DFT results

## MnNi6Rh (P4/mmm)
r²SCAN results
energy above the ground-state hull: 23 meV atom⁻¹
cohesive energy (E_coh): 4.66 eV/atom
Fermi-level density of states: 0.96 per eV per atom
γ_bare: 18.16 mJ/(mol K²)
density: 9.27 g/cm³

## Ni2CuTe6 (C2/m)
PBEsol+DMFT results
electronic heat capacity coefficient: 12.753 mJ/(mol K²)

## Co4Al3Sn (P4/mmm)
PBEsol+DMFT results
electronic heat capacity coefficient: 13.440 mJ/(mol K²)

## Cu5Zn2Ga2 (C2/m)
r²SCAN results
energy above the ground-state hull: 45 meV atom⁻¹
cohesive energy (E_coh): 3.20 eV/atom
Fermi-level density of states: 0.25 per eV per atom
γ_bare: 5.31 mJ/(mol K²)
density: 8.25 g/cm³